{"compound": "tetragonal Al3Ga2Zr", "space_group": "P-4m2", "method": "LDA", "cell volume (Z = 1) [Å³]": 104.4}
{"compound": "cubic MnWV2", "space_group": "F-43m", "method": "r2SCAN", "cell volume (Z = 4) [Å³]": 213.3}
{"compound": "InGaN2", "space_group": "P-4m2", "method": "GFN1-xTB (tight binding)", "cell volume [Å³]": 59.34, "number of formula units Z": 1}
{"compound": "Nb4TiCN4", "space_group": "R3m", "method": "PET-OMat-S (machine-learned potential)", "cell volume (hexagonal axes) [Å³]": 326.3, "number of formula units Z": 3}